According to r2SCAN meta-GGA, Sc6Ir5Au in Cmmm has a volume dependence of the magnetic moment, ∂ln m/∂ln V of 3.92 and a bulk modulus B of 166 GPa.

According to r2SCAN meta-GGA, ScTiFeSi2 in C2/m, #12 has a volume dependence of the magnetic moment, ∂ln m/∂ln V of 5.24 and a bulk modulus B of 123 GPa.

According to r2SCAN meta-GGA, V6MnFe in P4/mmm, #123 has a volume dependence of the magnetic moment, ∂ln m/∂ln V of 4.99 and a bulk modulus B of 130 GPa.

According to r2SCAN meta-GGA, Y4CuIn3 in P4/mmm has a volume dependence of the magnetic moment, ∂ln m/∂ln V of 0.28 and a bulk modulus B of 64.5 GPa.